Computed values

formula; symmetry; system; theory; remark; electron effective mass [m_e]
GaAlF6; R-3; -; DFT (r2SCAN); -; 0.59
Li3SbS4; I-42m, #121; -; DFT (r2SCAN); -; 1.10
Cs2Li3At5; C2/m, #12; -; DFT-PBEsol; -; 0.24
C10H9NO3S; P-1, #2; -; r²SCAN+rVV10; -; 14.00
RbH2PO3; P21/c, #14; -; DFT (r2SCAN); -; 2.30
ScPSe4; P-1, #2; -; r²SCAN+rVV10; -; 0.85
Ga8AsP3Sb4; C2; on the lattice of Al8AsP3Sb4; DFT-PBEsol; -; 0.03
TiBr2I2; Cmmm, #65; -; vdW-DF2; doubtful: the gap is so narrow that the bands may be inverted; 0.52
AgNiAlF6; P-31c; -; r²SCAN+U; -; 0.57
Cs2TlCl3; Immm, #71; -; AK13; doubtful; 1.03